{"formula": "half-Heusler TiNiGe", "sg": "F-43m", "xc": "rSCAN", "C44 [GPa]": 104.2, "Voigt-Reuss-Hill Poisson ratio ν_VRH": 0.255, "longitudinal sound speed in the polycrystalline material [km/s]": 6.535, "isotropic aggregate VS [km/s]": 3.746, "Debye temperature derived from elastic moduli [K]": 505.5}